First-principles data

crystal	symmetry	system	functional	cleavage energy [J/m²]
Ga3TeSeS	Cm	nanosheet, thickness 1 layer	r2SCAN+D3(BJ)	0.25
Ti2ZrSe6	C2/m	nanosheet, thickness 1 layer	r2SCAN+D3(BJ)	0.35
ordered HfSe1.5Te0.5	Pm	nanosheet, 2 layers thick	rVV10	0.40
SnSe2	R-3m	sheet, 5 layers	rVV10	0.36
NbZr3S8	R-3m	nanosheet, thickness 1 layer	r2SCAN+rVV10	0.28
MoSSe	R3m	sheet, 4 layers	r2SCAN+D3(BJ)+SOC	0.48
BSe	P-3m1	sheet, 2 layers	LDA	0.12
MgSn3O4	I4mm	sheet, 2 layers	rev-vdW-DF2	0.80
Ag2HfCl6	P-31m	sheet, 2 layers	rVV10	0.24
Pt3TeS2Se3	Cm	nanosheet, 3 layers thick	r2SCAN+D3(BJ)	0.47
InGa2Te2Se	Cm	sheet, 1 layer	PET-MAD-S 1.6+D3(BJ) (machine-learned potential)	0.27